Computed values

Sr3Sn2O7 (Cmcm, no. 63) | r2SCAN | unit cell volume (48 atoms) 685.2 Å³ | volume per atom 14.27 Å³
Ga2B2PSb3 (R3m, no. 160) | PBEsol | unit cell volume (hexagonal axes, Z = 3) 501.6 Å³
Nb11V (Cmmm) | HSE06 | unit cell volume (24 atoms) 419.1 Å³
LaGaSb2 (C2221) | r2SCAN | unit cell volume 447.4 Å³ | number of formula units Z 4